Simulation summary

In4Sb3I3 in P2/m | WC | unit cell volume (10 atoms): 332.6 Å³ | volume per atom: 33.26 Å³
trigonal Si2GeSn in No. 156 | r²SCAN | unit cell volume: 96.39 Å³ | number of formula units Z: 1 | volume per atom: 24.10 Å³
orthorhombic ScHf2N in No. 65 | HSE | unit cell volume: 142.8 Å³ | number of atoms in the cell: 8
double perovskite NaBa2O6I | HSE | unit cell volume (40 atoms): 581.7 Å³ | volume per atom: 14.54 Å³
orthorhombic Ta4NiH5 in No. 22 | r²SCAN | unit cell volume (40 atoms): 382.8 Å³ | volume per atom: 9.570 Å³
monoclinic Bi7O5F11 in No. 5 | GGA-PBE | unit cell volume (46 atoms): 719.9 Å³ | volume per atom: 15.65 Å³
hexagonal Li in No. 194 | LDA | unit cell volume (2 atoms): 38.24 Å³
tetragonal ZrVC2 in No. 123 | r²SCAN | unit cell volume (4 atoms): 44.38 Å³
BaSr5O6 in C2/m | rigid-ion Morse (force field) | unit cell volume: 423.2 Å³ | number of atoms in the cell: 24 | volume per atom: 17.63 Å³
wolframite-type ScTaO4 | r²SCAN | unit cell volume (Z = 2): 139.7 Å³
hexagonal Mn3Ir in No. 194 | LDA | unit cell volume (8 atoms): 88.16 Å³ | volume per atom: 11.02 Å³
rhombohedral CsKScInCl6 in No. 146 | LDA | unit cell volume (hexagonal axes): 861.5 Å³ | number of atoms in the cell: 30
tetragonal ScCoAl2 in No. 123 | MS-B86bl | unit cell volume: 61.84 Å³ | number of atoms in the cell: 4
rhombohedral CrTaC2 in No. 166 | GGA-PBE | unit cell volume (hexagonal axes): 121.1 Å³ | number of formula units Z: 3
orthorhombic CaCoSi2 in No. 63 | r²SCAN | unit cell volume (Z = 4): 265.4 Å³
trigonal Mo4Mn2TlO17 in No. 164 | PBE+U | unit cell volume: 372.0 Å³ | number of formula units Z: 1